Simulation summary

Al1 Sb1(111) slab (space group No. 223) by r²SCAN -> surface energy 0.33 J/m2
Co3Al2B2 (space group Cmmm), (061) surface, ending in B over Co by r²SCAN -> surface energy 1.78 J/m2
K1 O6 Pb2 Ru1(010) slab (space group No. 14), film thickness 12.5 Å by r²SCAN (remark: doubtful) -> surface energy 0.27 J/m2
Pb1 Sn5 Te6(010) slab (space group No. 12), film thickness 20.1 Å by SCAN+rVV10 (remark: doubtful: it includes the strain energy of another functional's geometry) -> surface energy 0.40 J/m2